Calculated properties

Formula	Symmetry	System	Functional	Remark	Result
Mg₄Bi₂O₉	P3̄c1	fluorine substituting for oxygen (FO), 6f (0.3, 0, 0.25), μi fixed by equilibrium with the decomposition products	r2SCAN with HSE06 band edges	further charges may be stable	E_f(q = +1, EF = E_VBM) -1.29 eV
Cu₂AgSbSe₄	I4̄2m	-	SevenNet-l3i5 (machine-learned potential)	-	incompressibility 53 GPa
NiTiP₂	Pnma	-	r2SCAN meta-GGA	-	unscreened Drude plasma frequency ħω_p 3.26 eV; minimum principal-axis bare plasma energy ħω_p,min 2.79 eV; position of the lowest plasmon resonance 21.52 eV; solar absorptance of an opaque sample 46 %; T_vis of a 10 nm film 26 %; width of the energy range where the principal components of Re ε differ in sign 0.00 eV
Pd₅Ba	P6/mmm	(101̄0) surface plane, Pd termination above 2 Pd	r2SCAN meta-GGA	-	vacuum work function 5.3 eV
ZnTl3AsSe4	P1	+1% biaxial strain in the (001) plane, other dimensions held	HSE06 hybrid DFT	-	⟨dNN⟩ 2.569 Å; shortest Tl nearest-neighbour distance 2.658 Å; d_max from Tl to its first coordination shell 2.721 Å
Al₉Co₄Sc₁₁	Cmmm	-	r2SCAN meta-GGA	-	g(EF) 0.45 per eV per atom
OsSc₂BiO₈	Cmmm	-	r2SCAN meta-GGA	-	electron DOS effective mass 1.1 m₀; Nc at 300 K 3e+19 cm^-3; energy difference from the first conduction band to the next with the same spin 0.00 eV; mh* 13 m₀; mh* (DOS) 11 m₀; effective density of states in the valence band at 300 K 9e+20 cm^-3
C₁₄H₁₈O₂	P1̄	-	r2SCAN+rVV10	-	⟨V_Bader⟩(C) 8.4 Å^3; ⟨V_Bader⟩(H) 6.1 Å^3; ⟨V_Bader⟩(O) 16.8 Å^3